Calculated properties

crystal  method  E − E(R3m) [meV per atom]
ε-InSe  rVV10  0.49